Computed values

Na2Co3Cl8 (R-3m) by r2SCAN+U => VB1–VB2 splitting in the spin channel of the VBM 0.04 eV
cubic dysprosium oxide, Mo_i by r2SCAN with HSE06 band edges (remark: further charges may be stable) => number of unpaired electrons in the +6 charge state 0.00, number of unpaired electrons in the +5 charge state 1, number of unpaired electrons in the +4 charge state 2, number of unpaired electrons in the +3 charge state 3, number of unpaired electrons in the +2 charge state 2, number of unpaired electrons in the +1 charge state 1
tetragonal Nb4CrCuB4 (P4/m, #83) by HSE => mean atomic volume 11 Å³ per atom
SrSnB2S6 (R-3) by r²SCAN => main component V_zz of the EFG tensor at B 2.43 ×10²¹ V/m², quadrupole asymmetry parameter for boron 0.00, magnitude of the B quadrupole coupling constant 2.39 MHz, highest NQR transition frequency for B 1.19 MHz, main component V_zz of the EFG tensor at S -10.5 ×10²¹ V/m², quadrupole asymmetry parameter for sulfur 0.89
CrBe12 (I4/mmm) by r²SCAN => modulus of rigidity 149 GPa, Young modulus 316 GPa, Poisson's coefficient ν 0.06, theoretical density 2.47 g cm⁻³, hydrostatic bulk modulus 120 GPa, universal anisotropic index 0.07 [experiment: density 2.43 g/cm³ (298 K)]
tetragonal Pd3Te(110) surface (I-4, #82) by RPBE => RPBE adsorption energy of O 2.12 eV, ΔE_ads(OOH) at the RPBE level 4.30 eV, RPBE adsorption energy of O relative to that of OOH -2.17 eV
CsMg4SbAs2 (P4/mmm), +2% biaxial strain in the (100) plane by DSH => theoretical smallest direct gap 1.742 eV
Sc6WO12 (R-3), Mg on Sc's site, in the growth that favours it most by r2SCAN with HSE06 band edges (remark: further charges may be stable) => E_form at the VBM (q = +1) 0.95 eV, E_form at the VBM (q = -1) 2.88 eV
tetragonal barium orthogermanate (I4/mmm, #139) by HSE06+BSE => binding energy of the lowest Q = 0 exciton 0.556 eV, optical gap (lowest bright exciton) 4.030 eV, refractive index at 589 nm including excitonic effects 2.121 [experiment: Ba2GeO4 (orthorhombic, Pnma): refractive index 1.83 (at 589 nm, least principal value)]
monoclinic Ba2CeThO6 (P21/c, #14) by r²SCAN => ΔH_f -3.5 eV per atom
tetragonal TiSnO4 (I41md, #109) by r²SCAN => mean optical dielectric constant 5.40, mean static relative permittivity ε_s 58.5, average polar phonon energy 78 meV, mean phonon energy 48 meV
HfO2(101) (P42/nmc)/LaOS(110) (Cmce) by r2SCAN+rVV10 with HSE06 band edges => VBO (film − the substrate) -3.83 eV, CBO (film − the substrate) -0.0384 eV